Computed values

- Y2WMoSi2C in Cm: SevenNet-0 (machine-learned potential) volume of the unit cell 247.2 Å³, number of atoms in the cell 14